| crystal | space group | functional | In 5p PDOS per atom integrated over occupied states | barycentre of the filled part of the In 5p band referenced to the Fermi energy [eV] |
|---|---|---|---|---|
| Y5Ir2In | I4/mcm | DFT-r2SCAN | 2.7 | -1.58 |